Calculated properties

Compound, Space group, Case, Theory, Result
sulvanite Cu₃NbTe₄, -, temperature: 300, Boltzmann equation in PET-OMAD (on a structure that the potential relaxed and DFT didn't), average lattice thermal conductivity at room temperature from the Boltzmann transport equation with a machine-learned potential 4.58 W m⁻¹ K⁻¹
monoclinic Cs₄NaThP₃ (cesium sodium thorium phosphide), C2/m, temperature: 300, "Boltzmann equation in PET-MAD, on a structure that the potential relaxed and DFT didn't", "average lattice thermal conductivity at room temperature from the Boltzmann transport equation with a machine-learned potential 0.35 W m⁻¹ K⁻¹; largest principal value of the lattice thermal conductivity tensor at room temperature (machine learning interatomic potential, phonon BTE) 0.44 W m⁻¹ K⁻¹; lattice thermal conductivity along the least conductive direction at room temperature (BTE, machine-learned potential) 0.29 W m⁻¹ K⁻¹; κL,max/κL,min at room temperature (MLIP, BTE) 1.52; directionally averaged lattice thermal conductivity κL of the isotopically pure crystal at room temperature from the phonon BTE with an ML potential 0.35 W m⁻¹ K⁻¹; mean frequency-normalised phonon linewidth at room temperature from MLIP-based Boltzmann transport 6.1 %"
orthorhombic Sr₂GeSe₄, Ama2, temperature: 300, "Boltzmann equation in PET-MAD, on a structure that the potential relaxed and DFT didn't", "average lattice thermal conductivity at room temperature from the Boltzmann transport equation with a machine-learned potential 0.39 W m⁻¹ K⁻¹; largest principal value of the lattice thermal conductivity tensor at room temperature (machine learning interatomic potential, phonon BTE) 0.41 W m⁻¹ K⁻¹; lattice thermal conductivity along the least conductive direction at room temperature (BTE, machine-learned potential) 0.37 W m⁻¹ K⁻¹; κL,max/κL,min at room temperature (MLIP, BTE) 1.09; directionally averaged lattice thermal conductivity κL of the isotopically pure crystal at room temperature from the phonon BTE with an ML potential 0.40 W m⁻¹ K⁻¹; mean frequency-normalised phonon linewidth at room temperature from MLIP-based Boltzmann transport 6.4 %"
rhombohedral ZnThN₂ (zinc thorium nitride), R3̄m, temperature: 300, "Boltzmann equation in PET-MAD, on a structure that the potential relaxed and DFT didn't", "average lattice thermal conductivity at room temperature from the Boltzmann transport equation with a machine-learned potential 15.05 W m⁻¹ K⁻¹; largest principal value of the lattice thermal conductivity tensor at room temperature (machine learning interatomic potential, phonon BTE) 15.09 W m⁻¹ K⁻¹; lattice thermal conductivity along the least conductive direction at room temperature (BTE, machine-learned potential) 14.96 W m⁻¹ K⁻¹; κL,max/κL,min at room temperature (MLIP, BTE) 1.01; directionally averaged lattice thermal conductivity κL of the isotopically pure crystal at room temperature from the phonon BTE with an ML potential 15.24 W m⁻¹ K⁻¹; mean frequency-normalised phonon linewidth at room temperature from MLIP-based Boltzmann transport 1.8 %"
orthorhombic CsKPdAs₂ (cesium potassium palladium arsenide), Cmcm, temperature: 300, "Boltzmann equation in PET-OMAD, on a structure that the potential relaxed and DFT didn't", "average lattice thermal conductivity at room temperature from the Boltzmann transport equation with a machine-learned potential 0.66 W m⁻¹ K⁻¹; largest principal value of the lattice thermal conductivity tensor at room temperature (machine learning interatomic potential, phonon BTE) 0.76 W m⁻¹ K⁻¹; lattice thermal conductivity along the least conductive direction at room temperature (BTE, machine-learned potential) 0.57 W m⁻¹ K⁻¹; κL,max/κL,min at room temperature (MLIP, BTE) 1.32; directionally averaged lattice thermal conductivity κL of the isotopically pure crystal at room temperature from the phonon BTE with an ML potential 0.67 W m⁻¹ K⁻¹; mean frequency-normalised phonon linewidth at room temperature from MLIP-based Boltzmann transport 3.9 %"
Na2CaOsO6, P21/c, temperature: 300, "Boltzmann equation in PET-MAD, on a structure that the potential relaxed and DFT didn't", "average lattice thermal conductivity at room temperature from the Boltzmann transport equation with a machine-learned potential 1.93 W m⁻¹ K⁻¹; largest principal value of the lattice thermal conductivity tensor at room temperature (machine learning interatomic potential, phonon BTE) 2.06 W m⁻¹ K⁻¹; lattice thermal conductivity along the least conductive direction at room temperature (BTE, machine-learned potential) 1.76 W m⁻¹ K⁻¹; κL,max/κL,min at room temperature (MLIP, BTE) 1.17; directionally averaged lattice thermal conductivity κL of the isotopically pure crystal at room temperature from the phonon BTE with an ML potential 1.93 W m⁻¹ K⁻¹; mean frequency-normalised phonon linewidth at room temperature from MLIP-based Boltzmann transport 4.7 %"
tetragonal La₄PoO₄Se, P4/mmm, temperature: 300, Boltzmann equation in PET-MAD (on a structure that the potential relaxed and DFT didn't), "average lattice thermal conductivity at room temperature from the Boltzmann transport equation with a machine-learned potential 7.70 W m⁻¹ K⁻¹; largest principal value of the lattice thermal conductivity tensor at room temperature (machine learning interatomic potential, phonon BTE) 10.40 W m⁻¹ K⁻¹; lattice thermal conductivity along the least conductive direction at room temperature (BTE, machine-learned potential) 2.20 W m⁻¹ K⁻¹; κL,max/κL,min at room temperature (MLIP, BTE) 4.70; directionally averaged lattice thermal conductivity κL of the isotopically pure crystal at room temperature from the phonon BTE with an ML potential 7.80 W m⁻¹ K⁻¹; mean frequency-normalised phonon linewidth at room temperature from MLIP-based Boltzmann transport 1.5 %"
orthorhombic SrGa₂GeO₆, Cmcm, temperature: 300, "Boltzmann equation in PET-MAD, on a structure that the potential relaxed and DFT didn't", "average lattice thermal conductivity at room temperature from the Boltzmann transport equation with a machine-learned potential 10.01 W m⁻¹ K⁻¹; largest principal value of the lattice thermal conductivity tensor at room temperature (machine learning interatomic potential, phonon BTE) 11.95 W m⁻¹ K⁻¹; lattice thermal conductivity along the least conductive direction at room temperature (BTE, machine-learned potential) 6.33 W m⁻¹ K⁻¹; κL,max/κL,min at room temperature (MLIP, BTE) 1.89; directionally averaged lattice thermal conductivity κL of the isotopically pure crystal at room temperature from the phonon BTE with an ML potential 10.12 W m⁻¹ K⁻¹; mean frequency-normalised phonon linewidth at room temperature from MLIP-based Boltzmann transport 1.8 %"
Li2Ce3P2O4, I4/mmm, temperature: 300, "Boltzmann equation in PET-OMat, on a structure that the potential relaxed and DFT didn't", "average lattice thermal conductivity at room temperature from the Boltzmann transport equation with a machine-learned potential 6.67 W m⁻¹ K⁻¹; largest principal value of the lattice thermal conductivity tensor at room temperature (machine learning interatomic potential, phonon BTE) 8.97 W m⁻¹ K⁻¹; lattice thermal conductivity along the least conductive direction at room temperature (BTE, machine-learned potential) 2.05 W m⁻¹ K⁻¹; κL,max/κL,min at room temperature (MLIP, BTE) 4.38; directionally averaged lattice thermal conductivity κL of the isotopically pure crystal at room temperature from the phonon BTE with an ML potential 6.84 W m⁻¹ K⁻¹; mean frequency-normalised phonon linewidth at room temperature from MLIP-based Boltzmann transport 1.8 %"
trigonal LaThN₂Br, P3m1, temperature: 300, "Boltzmann equation in PET-MAD, on a structure that the potential relaxed and DFT didn't", "average lattice thermal conductivity at room temperature from the Boltzmann transport equation with a machine-learned potential 7.84 W m⁻¹ K⁻¹; largest principal value of the lattice thermal conductivity tensor at room temperature (machine learning interatomic potential, phonon BTE) 10.59 W m⁻¹ K⁻¹; lattice thermal conductivity along the least conductive direction at room temperature (BTE, machine-learned potential) 2.33 W m⁻¹ K⁻¹; κL,max/κL,min at room temperature (MLIP, BTE) 4.55; directionally averaged lattice thermal conductivity κL of the isotopically pure crystal at room temperature from the phonon BTE with an ML potential 7.90 W m⁻¹ K⁻¹; mean frequency-normalised phonon linewidth at room temperature from MLIP-based Boltzmann transport 1.1 %"
rhombohedral KRhO₂ (potassium rhodium oxide), R3̄m, "temperature: 300, grain: 20", "Boltzmann equation in PET-MAD, on a structure that the potential relaxed and DFT didn't", "average lattice thermal conductivity at room temperature from the Boltzmann transport equation with a machine-learned potential 35.61 W m⁻¹ K⁻¹; largest principal value of the lattice thermal conductivity tensor at room temperature (machine learning interatomic potential, phonon BTE) 46.52 W m⁻¹ K⁻¹; lattice thermal conductivity along the least conductive direction at room temperature (BTE, machine-learned potential) 13.8 W m⁻¹ K⁻¹; κL,max/κL,min at room temperature (MLIP, BTE) 3.37; directionally averaged lattice thermal conductivity κL of the isotopically pure crystal at room temperature from the phonon BTE with an ML potential 37.03 W m⁻¹ K⁻¹; mean frequency-normalised phonon linewidth at room temperature from MLIP-based Boltzmann transport 0.5 %"
ZrS3, P21/m, temperature: 300, "Boltzmann equation in PET-MAD, on a structure that the potential relaxed and DFT didn't", "average lattice thermal conductivity at room temperature from the Boltzmann transport equation with a machine-learned potential 11.60 W m⁻¹ K⁻¹; largest principal value of the lattice thermal conductivity tensor at room temperature (machine learning interatomic potential, phonon BTE) 23.56 W m⁻¹ K⁻¹; lattice thermal conductivity along the least conductive direction at room temperature (BTE, machine-learned potential) 0.73 W m⁻¹ K⁻¹; κL,max/κL,min at room temperature (MLIP, BTE) 32.44; directionally averaged lattice thermal conductivity κL of the isotopically pure crystal at room temperature from the phonon BTE with an ML potential 11.80 W m⁻¹ K⁻¹; mean frequency-normalised phonon linewidth at room temperature from MLIP-based Boltzmann transport 1.0 %"